We ran r2SCAN with spin–orbit coupling on V$_{3}$Zn$_{2}$MgO$_{8}$ in No. 12 and found that its MAE/V is 0.074 MJ/m³ and its MCA energy is 0.023 meV per magnetic atom.

When InNi$_{4}$Sb$_{12}$ in No. 204 is calculated with r²SCAN, the elastic constant C$_{11}$ is 147 GPa, the elastic constant C$_{12}$ is 45.5 GPa and the elastic constant C$_{44}$ is 26.6 GPa.